{"formula": "ScPdSb(110) [F-43m]/BaZnOS(110) [Cmcm] junction", "xc": "r2SCAN+rVV10 with HSE06 band edges", "hole barrier from ScPdSb into BaZnOS [eV]": 1.56, "electron barrier from BaZnOS into ScPdSb [eV]": -1.42}
{"formula": "BaSnF6(11-20) [R-3]/GeTe(111) [Fm-3m] junction", "xc": "r2SCAN+rVV10 with HSE06 band edges", "hole barrier from BaSnF6 into GeTe [eV]": -6.74, "electron barrier from GeTe into BaSnF6 [eV]": 0.73}
{"formula": "AlSb(110) [F-43m]/Cu2MgSiS4(010) [Pmn2_1] junction", "xc": "r2SCAN+rVV10 with HSE06 band edges", "hole barrier from AlSb into Cu2MgSiS4 [eV]": 1.04, "electron barrier from Cu2MgSiS4 into AlSb [eV]": -0.51}
{"formula": "I41/amd HfSiO4(110) on I-42d AgAlTe2(110)", "xc": "r2SCAN+rVV10 with HSE06 band edges", "hole barrier from HfSiO4 into AgAlTe2 [eV]": -4.09, "electron barrier from AgAlTe2 into HfSiO4 [eV]": 1.24}
{"formula": "F-43m ZnS(100) on Pm-3m RbGeI3(100)", "xc": "r2SCAN+rVV10 with HSE06 band edges", "hole barrier from ZnS into RbGeI3 [eV]": -2.76, "electron barrier from RbGeI3 into ZnS [eV]": 0.28}
{"formula": "Ba2ZnO3(001) [C2/c]/Ga2O3(100) [C2/m] junction", "xc": "r2SCAN+rVV10 with HSE06 band edges", "hole barrier from Ba2ZnO3 into Ga2O3 [eV]": 1.11, "electron barrier from Ga2O3 into Ba2ZnO3 [eV]": 1.41}
{"formula": "Fm-3m SrS(100) on P-4m2 AlInP2(100) [zincblende (110)]", "xc": "r2SCAN+rVV10 with HSE06 band edges", "hole barrier from SrS into AlInP2 [eV]": -1.03, "electron barrier from AlInP2 into SrS [eV]": 0.20}
{"formula": "GaP(110) [F-43m]/CeO2(110) [Fm-3m] junction", "xc": "r2SCAN+rVV10 with HSE06 band edges", "hole barrier from GaP into CeO2 [eV]": 2.58, "electron barrier from CeO2 into GaP [eV]": 1.32}
{"formula": "R-3m Ba3As2O8(01-12) on Fm-3m Li2Te(110)", "xc": "r2SCAN+rVV10 with HSE06 band edges", "hole barrier from Ba3As2O8 into Li2Te [eV]": -2.53, "electron barrier from Li2Te into Ba3As2O8 [eV]": 0.816}
{"formula": "ZnGeAs2(110) [I-42d]/ZnSnP2(110) [I-42d] junction", "xc": "HSE06", "remark": "not checked against measurements", "hole barrier from ZnGeAs2 into ZnSnP2 [eV]": 0.40, "electron barrier from ZnSnP2 into ZnGeAs2 [eV]": -0.27}
{"formula": "ZnSe(110) [F-43m]/HfO2(110) [Fm-3m] junction", "xc": "r2SCAN+rVV10 with HSE06 band edges", "hole barrier from ZnSe into HfO2 [eV]": 2.36, "electron barrier from HfO2 into ZnSe [eV]": -0.73}
{"formula": "C2/c MgGeO3(110) on C2/m Al2O3(100)", "xc": "r2SCAN+rVV10 with HSE06 band edges", "hole barrier from MgGeO3 into Al2O3 [eV]": -0.23, "electron barrier from Al2O3 into MgGeO3 [eV]": -2.29}
{"formula": "NiTiO3(10-11) [R-3]/Zr3GeO8(001) [I-42m] junction", "xc": "r2SCAN+rVV10 with HSE06 band edges", "hole barrier from NiTiO3 into Zr3GeO8 [eV]": 1.01, "electron barrier from Zr3GeO8 into NiTiO3 [eV]": -0.54}
{"formula": "CaIn2P2(10-10) [P6_3/mmc]/BaSnO3(110) [Pm-3m] junction", "xc": "r2SCAN+rVV10 with HSE06 band edges", "hole barrier from CaIn2P2 into BaSnO3 [eV]": 3.31, "electron barrier from BaSnO3 into CaIn2P2 [eV]": 1.86}
{"formula": "La2Zr2O7(110) [Fd-3m]/FeSi(110) [P2_13] junction", "xc": "r2SCAN+rVV10 with HSE06 band edges", "hole barrier from La2Zr2O7 into FeSi [eV]": -2.80, "electron barrier from FeSi into La2Zr2O7 [eV]": 1.29}
{"formula": "GaN(0001)A [P6_3mc]/ZrS2(0001) [P-3m1] junction", "xc": "r2SCAN+rVV10 with HSE06 band edges", "hole barrier from GaN into ZrS2 [eV]": -1.47, "electron barrier from ZrS2 into GaN [eV]": 0.06}
{"formula": "SrTiO3(100) [Pm-3m]/BaTiO3(100) [Amm2] junction", "xc": "r2SCAN+rVV10 with HSE06 band edges", "hole barrier from SrTiO3 into BaTiO3 [eV]": 0.09, "electron barrier from BaTiO3 into SrTiO3 [eV]": -0.09, "expt.": "the interface of SrTiO3 with BaTiO3: valence band offset = 0 eV (in size)"}
{"formula": "Fm-3m PbSe(100) on F-43m ZnTe(100), fit 2", "xc": "r2SCAN+rVV10 with dielectric-dependent hybrid r2SCAN band edges", "remark": "this method missed its lab check", "hole barrier from PbSe into ZnTe [eV]": 0.13, "electron barrier from ZnTe into PbSe [eV]": -1.80}
{"formula": "P63/mmc Sc2O2S(0001) on Pnma MoO3(100)", "xc": "r2SCAN+rVV10 with HSE06 band edges", "hole barrier from Sc2O2S into MoO3 [eV]": 2.62, "electron barrier from MoO3 into Sc2O2S [eV]": 2.66}
{"formula": "HgCdO2(010) [C2/m]/MoTe2(0001) [P6_3/mmc] junction", "xc": "r2SCAN+rVV10 with HSE06 band edges", "hole barrier from HgCdO2 into MoTe2 [eV]": -0.574, "electron barrier from MoTe2 into HgCdO2 [eV]": 0.0681}
{"formula": "CdGeAs2(110) [I-42d]/BaSnO3(110) [Pm-3m] junction", "xc": "r2SCAN+rVV10 with HSE06 band edges", "hole barrier from CdGeAs2 into BaSnO3 [eV]": 2.96, "electron barrier from BaSnO3 into CdGeAs2 [eV]": 0.825}
{"formula": "Fd-3m Si(110) on F-43m ZnS(110)", "xc": "HSE06", "hole barrier from Si into ZnS [eV]": 1.72, "expt.": "the interface of Si with ZnS: valence band offset = 0.7 eV (in size, (111) face)"}
{"formula": "Cu2HgGeS4(001) [I-42m]/CaGeN2(001) [I-42d] junction", "xc": "r2SCAN+rVV10 with HSE06 band edges", "hole barrier from Cu2HgGeS4 into CaGeN2 [eV]": 0.82, "electron barrier from CaGeN2 into Cu2HgGeS4 [eV]": -2.10}
{"formula": "I-4 ZnGa2Se4(100) on P43212 ZnP2(001)", "xc": "r2SCAN+rVV10 with HSE06 band edges", "hole barrier from ZnGa2Se4 into ZnP2 [eV]": -0.80, "electron barrier from ZnP2 into ZnGa2Se4 [eV]": -0.50}